First-principles data

* MnPd4Au7 (P-1): r2SCAN formation energy -0.18 eV/atom
* orthorhombic Sc4LaZn (Pmma, orthorhombic): PET-OMAD-S (machine-learned potential) formation energy 0.01 eV/atom
* orthorhombic Sr2YFeO5 (Cmc21, orthorhombic): r2SCAN+U formation energy -2.95 eV/atom
* Sr2CdSnCl8 (P2/m): r2SCAN+rVV10 formation energy -2.06 eV/atom
* orthorhombic copper tetracyanonickelate (CuNi(CN)4) (Cmcm, orthorhombic): r2SCAN+rVV10 formation energy 0.38 eV/atom
* orthorhombic LiVNO (Pmmn, orthorhombic): r2SCAN formation energy -1.87 eV/atom
* rhombohedral Sn3SiGe4 (R3m, rhombohedral): PBEsol formation energy 0.10 eV/atom
* tetragonal BaAg4As2 (P42/mnm, tetragonal): r2SCAN formation energy -0.40 eV/atom
* orthorhombic CaNiPdO4 (Imma, orthorhombic): r2SCAN+U formation energy -1.56 eV/atom
* B-type yttrium oxide: r2SCAN formation energy -3.84 eV/atom; vs expt.: Y2O3 (Ia-3): formation enthalpy = -1906.7 kJ/mol
* trigonal Ca2Ag4In3 (P-3m1, trigonal): r2SCAN formation energy -0.28 eV/atom
* tetragonal Hf6TiN7 (I4/mmm, tetragonal): r2SCAN formation energy -1.88 eV/atom